Calculated properties

Compound & Space group & Functional & Result \\
\hline
MgFe$_3$C & Pm$\bar{3}$m & PBEsol & unit cell volume (5 atoms) 53.88 Å³; volume per atom 10.78 Å³ \\
MgSnTe & F$\bar{4}$3m & PBEsol & conventional cell volume (12 atoms) 377.2 Å³; volume per atom 31.44 Å³ \\
GaIn$_3$Sb$_3$As & Pmm2 & vdW-DF3-opt1 & unit cell volume 253.1 Å³; number of atoms in the cell 8; volume per atom 31.64 Å³ \\
CsInCdCl$_6$ & P312 & PBEsol & conventional cell volume (Z = 1) 297.5 Å³ \\
LuO$_2$ & C2/m & PBEsol & conventional cell volume (Z = 4) 143.4 Å³ \\
Zr$_3$Zn$_3$C & Fd$\bar{3}$m & r2SCAN & unit-cell volume 1808 Å³; number of formula units Z 16; volume per atom 16.14 Å³ \\
Fe$_3$CoNi$_8$ & Pmmm & SevenNet-l3i5 (machine-learned potential) & volume of the conventional unit cell 132.4 Å³; number of atoms in the cell 12 \\
Zr$_2$PdPt$_3$Al$_2$ & P3m1 & HSE06 & volume of the conventional unit cell (Z = 1) 136.3 Å³ \\